Simulation summary

| formula | symmetry | system | theory | remark | result |
|---|---|---|---|---|---|
| Sr3Zn4In2 | C2/m | - | DFT (r2SCAN) | - | interband imaginary permittivity ε″ at 3 eV 7.3; interband imaginary permittivity ε″ at 5 eV 3.9 |
| monoclinic Ag₃CoF₆ | P2₁/c, no. 14 | - | r2SCAN+U | - | Θ_CW -22 K |
| tetragonal PdNi₂Zn₃ | P4/mmm, no. 123 | - | AM05 | - | cell volume per atom 12 Å^3/atom |
| tetragonal Ru₂Co₃PtAl₆ | P4/mmm, no. 123 | - | DFT (PBEsol) | without LO-TO splitting | highest Γ-point phonon frequency 395 cm^-1 |
| monoclinic Ba₆BiAs₂Cl₃ | C2/m, no. 12 | - | r2SCAN+rVV10 | - | per-atom electron population of the occupied Ba(5p) states 6.0; normalized first moment of the occupied Ba 5p projected density of states about the VBM -13.53 eV; per-atom electron population of the occupied Bi(6s) states 1.8; normalized first moment of the occupied Bi 6s projected density of states about the VBM -9.19 eV; per-atom electron population of the occupied Bi(6p) states 5.0; normalized first moment of the occupied Bi 6p projected density of states about the VBM -0.69 eV |
| orthorhombic Mo₃B | Cmcm, no. 63 | - | DFT (r2SCAN) | - | elastic modulus c44 100 GPa; elastic modulus c55 174 GPa; elastic modulus c66 119 GPa |
| orthorhombic VWB₄ | Pmmm, no. 47 | 1 + 1 superlattice | PET-MAD-S 1.6 (machine-learned potential) | - | cell volume per atom 8 Å^3/atom |
| triclinic MgCdS₂ | P1, no. 1 | - | DFT (r2SCAN) | - | hole effective mass m_h* at 5° from [100] 0.49 mₑ; hole eff. mass (21° from [11̄1̄]) 4.3 mₑ; hole eff. mass (14° from [011̄]) 36 mₑ |
| monoclinic TlAgCdTe₃ | Cm, no. 8 | - | DFT (r2SCAN) | - | phonon mean free path at which the normalized cumulative κ_L reaches 0.5 (BTE with r2SCAN, T = 300 K) 87.2 nm; fractional four-phonon contribution to the inverse lifetime of heat-carrying phonons at 300 K from Boltzmann transport theory at the r2SCAN level 32.0 % |
| orthorhombic Sr₂Bi₂O₇ | Imma, no. 74 | electron carriers | HSE06 + SOC | - | maximum power factor divided by relaxation time at 300 K 2.3 ×10¹⁰ W/(m K² s); maximum power factor divided by relaxation time at 600 K 6.3 ×10¹⁰ W/(m K² s); maximum power factor divided by relaxation time at 900 K 11 ×10¹⁰ W/(m K² s) |
| Pmn21 Ag3PS4(010) on P-3m1 HfSe2(0001) | - | - | r2SCAN+rVV10 | - | separation work 0.29 J m⁻²; shortest film–substrate distance 3.42 angstrom; interfacial dipole 0.12 eV |
| CaIr2In7 | I4/mmm | (100) surface, 4.6 Å film | DFT (PBEsol) | - | vacuum work function 3.8 eV |
| orthorhombic ScTi₂N₂ | Immm, no. 71 | - | DFT (r2SCAN) | - | abs(C_Q) for Ti 25.5 MHz; highest-frequency Ti NQR line 5.28 MHz; V_zz at the N nucleus -0.76 ×10²¹ V/m²; quadrupole asymmetry parameter for nitrogen 0.42; abs(C_Q) for N 0.376 MHz; highest-frequency N NQR line 0.322 MHz |
| MgPd2In2 | P4/mbm | - | DFT (r2SCAN) | - | CIELAB lightness L* 85; CIELAB a* -1; CIELAB yellow-blue coordinate b* -1; metric chroma C*_ab 2 |
| hexagonal HfNbMn₃Ga | P6₃mc, no. 186 | double counting: fixed, bands: r2scan, kelvin: 600 | r2SCAN+DMFT at 600 K with a fixed double counting | - | smaller of the magnetic-ion shares of the valence and conduction band edge states in DMFT, taken as 0 when no gap exists or a wide band sets it 0.00 % |
| triclinic C₁₈H₁₀Cl₄N₂ | P1̄, no. 2 | - | r2SCAN+rVV10 | - | hole eff. mass (6° from [111̄]) 8.4 mₑ; effective mass of holes at 11° to the bc-plane normal 9.3 mₑ |